compound	symmetry	method	remark	result
Sr<sub>2</sub>TiMnTe<sub>6</sub>	P-3m1	RPBE	another spin order may be lower	total magnetic moment per formula unit 3.15 μB
ZnMn2O4F2	P42/mnm	DFT-PBE	-	total magnetic moment 0.00 μB/formula unit
TmPtOS<sub>2</sub>Cl	P-3m1	vdW-DF-cx	4f moments left out	total spin moment 0.00 μB per formula unit
Sr<sub>4</sub>Al<sub>3</sub>Si	Pmm2	DFT-r2SCAN	-	magnetic moment 0.47 μB per formula unit